Simulation summary

DFT-PBEsol gives Sc2InGaN4 in P4mm an E_form of -1.01 eV atom⁻¹.

DFT-HSE06 predicts that Nb2PtNi in P4/mmm (remark: doubtful) has an average electron speed at the Fermi level of 5.559 10⁵ m/s.